Calculated properties

Within r2SCAN with spin–orbit coupling, D024 TiPt3 in P63/mmc (remark: The undoped crystal's own electrons and holes change the coefficient by 10 μV/K or more up to 10²¹ per cm³ at 300 K, up to 10²¹ at 600 K and up to 10²¹ at 900 K, and the second set's often at heavier doping and lower temperature too. Those values, of which some even have their sign reversed, hang on the overlap, and on giving electrons and holes the same relaxation time. HSE06 gives these bands no gap) is found to have an intrinsic electrical conductivity in the a direction divided by the relaxation time at 300 K of 22 ×10¹⁸ per Ω m s, an intrinsic electrical conductivity in the a direction divided by the relaxation time at 600 K of 34 ×10¹⁸ per Ω m s, an intrinsic electrical conductivity in the a direction divided by the relaxation time at 900 K of 48 ×10¹⁸ per Ω m s, a conductivity-to-relaxation-time ratio (undoped, c direction, 300 K) of 46 ×10¹⁸ per Ω m s, a conductivity-to-relaxation-time ratio (undoped, c direction, 600 K) of 53 ×10¹⁸ per Ω m s and a conductivity-to-relaxation-time ratio (undoped, c direction, 900 K) of 64 ×10¹⁸ per Ω m s.
Within r2SCAN+rVV10, Ni(O2)2(SO4)2 in No. 2 is found to have a normalized volume derivative of the magnetic moment, (V/M)(dM/dV) of 0.47 and a bulk modulus of 12.9 GPa.
KMoH2Cl8 in P-1 was studied in r2SCAN+U+rVV10, where its average spin moment per Mo atom including induced moments equals 1 Bohr magnetons.
Within r2SCAN, Y2TiIr2 in No. 15 is found to have an Y 4d contribution to N(E_F) in states per eV per Y atom of 0.78, a Ti 3d contribution to N(E_F) in states per eV per Ti atom of 1.59 and an Ir 5d contribution to N(E_F) in states per eV per Ir atom of 0.25.
Within r2SCAN+rVV10, ZnCo2Se4 in No. 12 is found to have a κ-weighted median phonon MFP (r2SCAN, BTE, 300 K) of 7.8 nm and a four-phonon contribution to the total scattering rate of heat-carrying phonons at 300 K (BTE, r2SCAN) of 12.0 %.
Pb2OF2 in P42/nmc was studied in r2SCAN, where its energy separation ΔE to the next valence band equals 0.00 eV.
Within r2SCAN, recoil-free γ-ray resonance absorption by iridium-193 in AcIrH4 in No. 15 is found to have an Ir isomer shift relative to Ir metal of 1.04 mm/s.
ordered AlP0.4As0.6 in No. 119 (+1% (110) biaxial strain) was studied in PBEsol, where its frequency of the lowest Γ-point optical mode (negative values denote imaginary frequencies) equals 74.49 cm^-1, its ⟨ε_∞⟩ equals 9.054 and its orientationally averaged refractive index in the long-wavelength limit equals 3.009.
Within r2SCAN, Ba2PtAu in No. 11 is found to have a L* (CIELAB colour) of 68, a CIE a* of 5, a b* of -3 and a chroma (C*_ab) of 6.
Within r2SCAN shifted to the HSE06 gap, Li3SmDy2S6 in C2/m is found to have a refractive index n for 589 nm light polarised normal to (001) of 2.37, a refractive index at 589 nm for light polarized along a of 2.49 and a refractive index for 589 nm light polarised parallel to the b-axis of 2.49.
Ra3Mn2O8 in No. 166 was studied in r2SCAN+U, where its conduction-band effective mass equals 3.20 mₑ.
R-3m NaLuS2(10-14) on Pnma InSbS3(001) was studied in r2SCAN+rVV10 with HSE06 band edges, where its valence-band edge of NaLuS2 above that of InSbS3 equals 0.540 eV and its conduction-band edge of NaLuS2 above that of InSbS3 equals 1.64 eV.
Li3GeF7 in No. 8 was studied in r2SCAN, where its cell volume per atom equals 11.5 A^3/atom.
A substitutional fluorine impurity at the oxygen site (F(O)) in PZT 20/80 in No. 35 (2b position, fractional coordinates 0, 0.5, 0.89, optimal growth conditions for forming the defect) was studied in r2SCAN with HSE06 band edges (remark: further charges may be stable), where its E_form (E_F at midgap) equals -0.05 eV.
Within r2SCAN, ZrPt5 in No. 65 is found to have a worst-axis ρ_0λ of 15.1 ×10⁻¹⁶ Ω m².
Sc4Au3Sn in R-3m was studied in r2SCAN, where its unscreened intraband plasma energy equals 3.50 eV, its lowest bulk plasmon energy equals 12.82 eV, its opaque-surface solar absorptance α_sol equals 48 %, its luminous transmittance T_lum for a 10 nm thin film equals 38 %, its spectral extent of optical hyperbolicity equals 0.00 eV and its avg. Im ε_inter for λ from 800 to 2500 nm equals 24.